Simulation summary

Within HSE06 with spin–orbit coupling, hole carriers in rhombohedral lithium indium phosphate (Li3In2(PO4)3) (R-3) (remark: The holes are so heavy that they may hop rather than move in bands, which the calculation assumes) is found to have a thermopower S with 1e+18 carriers/cm³ at 900 K of 848 μV K⁻¹, a thermopower S with 1e+19 carriers/cm³ at 900 K of 650 μV K⁻¹, a thermopower S with 1e+20 carriers/cm³ at 900 K of 452 μV K⁻¹ and a thermopower S with 1e+21 carriers/cm³ at 900 K of 254 μV K⁻¹.
Within r2SCAN with spin–orbit coupling, hole carriers in D022 Ga3Ta (remark: The undoped crystal's own electrons and holes change the coefficient by 10 μV/K or more up to 10²¹ per cm³ at 300 K, up to 10²¹ at 600 K and up to 10²¹ at 900 K, and the second set's often at heavier doping and lower temperature too. Those values, of which some even have their sign reversed, hang on the overlap, and on giving electrons and holes the same relaxation time. HSE06 gives these bands no gap) is found to have a thermopower S with 1e+18 carriers/cm³ at 900 K of -30 μV K⁻¹, a thermopower S with 1e+19 carriers/cm³ at 900 K of -30 μV K⁻¹, a thermopower S with 1e+20 carriers/cm³ at 900 K of -26 μV K⁻¹ and a thermopower S with 1e+21 carriers/cm³ at 900 K of 15 μV K⁻¹.